Simulation summary

r2SCAN+rVV10 run on NbSe6Zr2 (C2/m, #12) finished: exfoliation energy = 18.9 meV/Å², exfoliation energy = 74 meV/atom, exfoliation energy from a better stacking = 21.4 meV/Å², layer states at Fermi level = 0.34 per eV per atom, layer work function = 5.25 eV
PBEsol run on wurtzite-stannite Cu2MgSe4Si finished: mean electron mass = 0.12 electron masses
r2SCAN+rVV10 run on As4Ba4Hf (P4_2/nmc, #137), T/K = 600 finished: frequency below which heat is carried in 100 nm grains (50%) = 30 cm-1, frequency below which heat is carried in 100 nm grains (90%) = 77 cm-1
r2SCAN run on Bi3MgSc5 (P6_3/mcm, #193) finished: energy of formation = -0.52 eV per atom
LDA run on Rh2Pd3Pt3 (C222) finished: density of states within about 0.2 eV of the Fermi level = 1.947 states/eV per atom
r2SCAN with HSE06 band edges run on wurtzite ZnO (P63mc), Mo on Zn's site, in the growth that favours it most (remark: further charges may be stable) finished: formation energy with Fermi level at valence band top (charge +4) = -4.42 eV, formation energy with Fermi level at valence band top (charge +2) = -2.63 eV
r2SCAN run on LaCoNiAs2 (P4/nmm) finished: energy of formation = -0.83 eV per atom
r2SCAN + spin-orbit coupling run on Ca4S5Sn (I4, #79), negative charge carriers (e⁻) finished: highest power factor over relaxation time (with a coefficient of at least 100 microvolt per K, 300 K) = 11 ×10¹⁰ W/(m K² s)